Simulation summary

compound & space group & theory & remark & result \\
\hline
CdSiSb2 & I-42d & LDA & - & conventional cell volume 468.9 Å³; number of atoms in the cell 16 \\
ZrVSi2 & Pmc21 & PBE & - & unit cell volume (8 atoms) 125.5 Å³; volume per atom 15.69 Å³ \\
In4Te2Se3 & P-3m1 & rev-vdW-DF2 & - & volume of the unit cell 249.1 Å³; number of atoms in the cell 9 \\
Na3OCl & Pm-3m & optB86b-vdW & - & unit cell volume (Z = 1) 90.48 Å³; volume per atom 18.10 Å³ \\
KZnAs & P6̄m2 & r2SCAN+rVV10 & - & unit cell volume (Z = 1) 77.58 Å³ \\
V₂Mn₃Al & Cmmm & r²SCAN & doubtful & unit cell volume 164.0 Å³; number of formula units Z 2 \\
Ba₂NiPo₃O₁₂ & R3̄m & r²SCAN & - & unit cell volume (hexagonal axes, Z = 3) 865.6 Å³ \\
Ba2IrO4 & P4/mmm & PBEsol & - & volume of the unit cell 129.2 Å³; number of atoms in the cell 7; volume per atom 18.46 Å³ \\
ordered Ba₀.₅Sr₀.₅Al₄ & Cmmm & SevenNet-0 (machine-learned potential) & - & unit cell volume 462.3 Å³; number of atoms in the cell 20 \\
Hf₄MoIr₃ & I4/mmm & r²SCAN & - & unit cell volume 278.5 Å³; number of atoms in the cell 16 \\
NiOF₃ & C2/m & r2SCAN+rVV10 & - & unit cell volume (20 atoms) 242.3 Å³; volume per atom 12.11 Å³ \\
NiCo2Ge & Fm-3m & RPBE & - & cell volume 188.4 Å³; number of formula units Z 4; volume per atom 11.77 Å³ \\